We ran r2SCAN on Y5Mg4In in P4/mmm and found that its unit cell volume is 274.2 Å³ and its number of formula units Z is 1.
We ran SevenNet-l3i5 (machine-learned potential) on Ge2ZrHfO6 in Pmm2 and found that its volume of the conventional unit cell is 143.5 Å³ and its number of formula units Z is 1.
When Hg5S4Se in I-4m2 is calculated with Stillinger-Weber (force field), the conventional cell volume is 514.0 Å³ and the number of formula units Z is 2.
When Ag9Ge2O8I in C2/m is calculated with r2SCAN, the unit cell volume (Z = 2) is 664.0 Å³.